We ran DFT (r2SCAN) on BaSrIn4 (P-6m2) and found that its energy above hull is 9 meV/atom, its cohesive energy is 2.87 eV/atom, its states at Fermi level is 0.07 per eV per atom, its unenhanced Sommerfeld coefficient is 0.96 mJ/(mol K²) and its density is 6.01 g/cm³.
When Y2MgPt3Ge4 (P-4m2) is calculated with DFT (r2SCAN), the energy above hull is 49 meV/atom, the cohesive energy is 5.14 eV/atom, the states at Fermi level is 0.30 per eV per atom, the unenhanced Sommerfeld coefficient is 7.0 mJ/(mol K²), the density is 9.57 g/cm³ and the formation energy with spin-orbit coupling is -0.879 eV/atom.
When MnPd4Zn3 (Pmmm) is calculated with DFT (r2SCAN), the energy above hull is 15 meV/atom, the cohesive energy is 3.57 eV/atom, the states at Fermi level is 0.23 per eV per atom, the unenhanced Sommerfeld coefficient is 4.32 mJ/(mol K²) and the density is 9.90 g/cm³.
We ran DFT (r2SCAN) on Mg2Ni3Al (P63/mmc) and found that its energy above hull is 0.0 meV/atom, its cohesive energy is 3.84 eV/atom, its states at Fermi level is 0.44 per eV per atom, its unenhanced Sommerfeld coefficient is 6.18 mJ/(mol K²) and its density is 5.17 g/cm³.
When MnCoGe (P4/nmm) is calculated with DFT (r2SCAN), the energy above hull is 45 meV/atom, the cohesive energy is 4.14 eV/atom, the states at Fermi level is 0.47 per eV per atom, the unenhanced Sommerfeld coefficient is 3.30 mJ/(mol K²) and the density is 7.53 g/cm³.
We ran DFT (r2SCAN) on Ba2NiPt3Sn4 (P-4m2) and found that its energy above hull is 32 meV/atom, its cohesive energy is 4.62 eV/atom, its states at Fermi level is 0.53 per eV per atom, its unenhanced Sommerfeld coefficient is 12.5 mJ/(mol K²), its density is 9.71 g/cm³ and its formation energy with spin-orbit coupling is -0.719 eV/atom.
When cubic Laves phase YbRh2 is calculated with DFT (r2SCAN), the energy above hull is 0.0 meV/atom, the cohesive energy is 4.94 eV/atom, the states at Fermi level is 2.00 per eV per atom, the unenhanced Sommerfeld coefficient is 14.16 mJ/(mol K²), the density is 12.11 g/cm³ and the formation energy with spin-orbit coupling is -0.683 eV/atom.
When ScHf2Ru3 (P-3m1) is calculated with DFT (r2SCAN), the energy above hull is 0.0 meV/atom, the cohesive energy is 6.76 eV/atom, the states at Fermi level is 0.27 per eV per atom, the unenhanced Sommerfeld coefficient is 3.78 mJ/(mol K²), the density is 11.73 g/cm³ and the formation energy with spin-orbit coupling is -0.822 eV/atom.
We ran DFT (r2SCAN) on SrNi2Cu4 (I4/mmm) and found that its energy above hull is 128 meV/atom, its cohesive energy is 3.73 eV/atom, its states at Fermi level is 0.54 per eV per atom, its unenhanced Sommerfeld coefficient is 8.96 mJ/(mol K²) and its density is 7.77 g/cm³.
We ran DFT (r2SCAN) on ScHfCoRu (P4mm) and found that its energy above hull is 14 meV/atom, its cohesive energy is 5.93 eV/atom, its states at Fermi level is 0.29 per eV per atom, its unenhanced Sommerfeld coefficient is 2.76 mJ/(mol K²), its density is 9.83 g/cm³ and its formation energy with spin-orbit coupling is -0.581 eV/atom.
When BaRuRhGe2 (I-4m2) is calculated with DFT (r2SCAN), the energy above hull is 0.0 meV/atom, the cohesive energy is 4.99 eV/atom, the states at Fermi level is 0.37 per eV per atom, the unenhanced Sommerfeld coefficient is 4.35 mJ/(mol K²) and the density is 7.64 g/cm³.
We ran DFT (r2SCAN) on Ti3Ta3Ir2 (R32) and found that its energy above hull is 0.0 meV/atom, its cohesive energy is 7.12 eV/atom, its states at Fermi level is 0.61 per eV per atom, its unenhanced Sommerfeld coefficient is 11.44 mJ/(mol K²), its density is 13.73 g/cm³ and its formation energy with spin-orbit coupling is -0.614 eV/atom.
We ran DFT (r2SCAN) on ScZr2Ga2 (P4/mbm) and found that its energy above hull is 9 meV/atom, its cohesive energy is 4.84 eV/atom, its states at Fermi level is 0.80 per eV per atom, its unenhanced Sommerfeld coefficient is 9.45 mJ/(mol K²) and its density is 6.08 g/cm³.
When Cs4AcPa3O12 (Im-3m) is calculated with DFT (r2SCAN), the energy above hull is 66 meV/atom, the cohesive energy is 5.97 eV/atom, the states at Fermi level is 0.44 per eV per atom, the unenhanced Sommerfeld coefficient is 21.0 mJ/(mol K²), the density is 7.39 g/cm³ and the formation energy with spin-orbit coupling is -3.041 eV/atom.
When Ba2PtSn (P21/m) is calculated with DFT (r2SCAN), the energy above hull is 54 meV/atom, the cohesive energy is 4.07 eV/atom, the states at Fermi level is 0.10 per eV per atom, the unenhanced Sommerfeld coefficient is 0.88 mJ/(mol K²), the density is 6.89 g/cm³ and the formation energy with spin-orbit coupling is -0.793 eV/atom.
When TlNiRu2O8 (C2/m) is calculated with r²SCAN+U, the energy above hull is 115 meV/atom, the states at Fermi level is 0.29 per eV per atom, the unenhanced Sommerfeld coefficient is 8.3 mJ/(mol K²), the density is 5.30 g/cm³ and the formation energy with spin-orbit coupling is -0.962 eV/atom.
When SrAu5Zn (I-4m2) is calculated with DFT (r2SCAN), the energy above hull is 16 meV/atom, the cohesive energy is 3.36 eV/atom, the states at Fermi level is 0.32 per eV per atom, the unenhanced Sommerfeld coefficient is 5.32 mJ/(mol K²), the density is 13.74 g/cm³ and the formation energy with spin-orbit coupling is -0.451 eV/atom.
When Na2Cu2F5 (C2/m) is calculated with DFT (r2SCAN), the energy above hull is 95 meV/atom, the cohesive energy is 3.76 eV/atom, the states at Fermi level is 0.13 per eV per atom, the unenhanced Sommerfeld coefficient is 2.79 mJ/(mol K²) and the density is 3.91 g/cm³.
We ran DFT (r2SCAN) on V2W (Fd-3m) and found that its energy above hull is 8 meV/atom, its cohesive energy is 5.82 eV/atom, its states at Fermi level is 0.48 per eV per atom, its unenhanced Sommerfeld coefficient is 3.42 mJ/(mol K²), its density is 11.25 g/cm³ and its formation energy with spin-orbit coupling is -0.043 eV/atom.
We ran DFT (r2SCAN) on Y4SiTeS2 (P2/m) and found that its energy above hull is 62 meV/atom, its cohesive energy is 5.43 eV/atom, its states at Fermi level is 0.32 per eV per atom, its unenhanced Sommerfeld coefficient is 6.00 mJ/(mol K²), its density is 4.92 g/cm³ and its formation energy with spin-orbit coupling is -1.761 eV/atom.
When Pa4H15 (I-43d) is calculated with DFT (r2SCAN), the energy above hull is 0.0 meV/atom, the cohesive energy is 3.59 eV/atom, the states at Fermi level is 0.27 per eV per atom, the unenhanced Sommerfeld coefficient is 12.3 mJ/(mol K²), the density is 9.06 g/cm³ and the formation energy with spin-orbit coupling is -0.410 eV/atom.
We ran DFT (r2SCAN) on La4Pd12Ge (Im-3m) and found that its energy above hull is 0.0 meV/atom, its cohesive energy is 4.90 eV/atom, its states at Fermi level is 0.27 per eV per atom, its unenhanced Sommerfeld coefficient is 10.7 mJ/(mol K²) and its density is 9.93 g/cm³.
We ran r²SCAN+rVV10 on Sb8Te3 (R-3m) and found that its energy above hull is 4 meV/atom, its cohesive energy is 2.77 eV/atom, its states at Fermi level is 0.06 per eV per atom, its unenhanced Sommerfeld coefficient is 1.4 mJ/(mol K²), its density is 6.48 g/cm³ and its formation energy with spin-orbit coupling is -0.052 eV/atom.
When Hf2ZrCo4As4 (Pm) is calculated with DFT (r2SCAN), the energy above hull is 80 meV/atom, the cohesive energy is 5.08 eV/atom, the states at Fermi level is 0.33 per eV per atom, the unenhanced Sommerfeld coefficient is 8.6 mJ/(mol K²), the density is 9.43 g/cm³ and the formation energy with spin-orbit coupling is -0.648 eV/atom.
When Ti2Ta4Al3C3 (C2/c) is calculated with DFT (r2SCAN), the energy above hull is 0.0 meV/atom, the cohesive energy is 6.93 eV/atom, the states at Fermi level is 0.32 per eV per atom, the unenhanced Sommerfeld coefficient is 9.0 mJ/(mol K²), the density is 9.20 g/cm³ and the formation energy with spin-orbit coupling is -0.698 eV/atom.
When Fe3Co (Imma) is calculated with DFT (r2SCAN), the energy above hull is 27 meV/atom, the cohesive energy is 4.78 eV/atom, the states at Fermi level is 0.34 per eV per atom, the unenhanced Sommerfeld coefficient is 3.20 mJ/(mol K²) and the density is 8.19 g/cm³.
When Ba6Zn5 (Immm) is calculated with DFT (r2SCAN), the energy above hull is 41 meV/atom, the cohesive energy is 1.92 eV/atom, the states at Fermi level is 0.84 per eV per atom, the unenhanced Sommerfeld coefficient is 21.7 mJ/(mol K²) and the density is 4.69 g/cm³.
We ran DFT (r2SCAN) on Gd11Ni4In9 (Cmmm) and found that its energy above hull is 0.0 meV/atom, its cohesive energy is 4.09 eV/atom, its states at Fermi level is 0.45 per eV per atom, its unenhanced Sommerfeld coefficient is 25.4 mJ/(mol K²) and its density is 8.59 g/cm³.
When Hf2Zn3In (Fmmm) is calculated with DFT (r2SCAN), the energy above hull is 31 meV/atom, the cohesive energy is 3.50 eV/atom, the states at Fermi level is 0.41 per eV per atom, the unenhanced Sommerfeld coefficient is 5.76 mJ/(mol K²), the density is 10.4 g/cm³ and the formation energy with spin-orbit coupling is -0.248 eV/atom.
When NbPd12Al3 (P4/mmm) is calculated with DFT (r2SCAN), the energy above hull is 21 meV/atom, the cohesive energy is 4.74 eV/atom, the states at Fermi level is 0.46 per eV per atom, the unenhanced Sommerfeld coefficient is 17.3 mJ/(mol K²) and the density is 10.23 g/cm³.
When Fe4Co (R-3m) is calculated with DFT (r2SCAN), the energy above hull is 7 meV/atom, the cohesive energy is 4.78 eV/atom, the states at Fermi level is 0.37 per eV per atom, the unenhanced Sommerfeld coefficient is 4.30 mJ/(mol K²) and the density is 8.13 g/cm³.
We ran DFT (r2SCAN) on MnPdPtIn (I-4m2) and found that its energy above hull is 59 meV/atom, its cohesive energy is 4.46 eV/atom, its states at Fermi level is 0.36 per eV per atom, its unenhanced Sommerfeld coefficient is 3.40 mJ/(mol K²), its density is 12.03 g/cm³ and its formation energy with spin-orbit coupling is -0.589 eV/atom.